{"formula": "BaFe4O7", "sg": "P63/m", "xc": "SevenNet-0 (machine-learned potential)", "remark": "not the ground state", "unit cell volume [Å³]": 336.2, "number of formula units Z": 2}
{"formula": "Sr4Mg3NiF16", "sg": "Cm", "xc": "PBE+U", "volume of the unit cell (48 atoms) [Å³]": 668.2, "volume per atom [Å³]": 13.92}
{"formula": "matlockite-type LaOCl", "xc": "HSE06+D3", "unit cell volume (Z = 2) [Å³]": 112.7}
{"formula": "SrCa2HgF8", "sg": "Pmmm", "xc": "r2SCAN meta-GGA", "cell volume V (Z = 1) [Å³]": 171.8}